Calculated properties

monoclinic ZrO2, lanthanum–scandium complex (LaZr–ScZr) by HSE06 hybrid DFT (remark: the host may rearrange around La_Zr–Sc_Zr(0)) -> binding energy (positive if they attract) (La_Zr(0) + Sc_Zr(0) → La_Zr–Sc_Zr(0)) 1.39 eV
monoclinic HfO2 (space group P21/c), N on O's site next to a vacancy of O by PBE0 (remark: the host may rearrange around N_O–v_O(+5); the host may rearrange around N_O(+3)) -> binding energy (positive if they attract) (N_O(+3) + v_O(+2) → N_O–v_O(+5)) -0.60 eV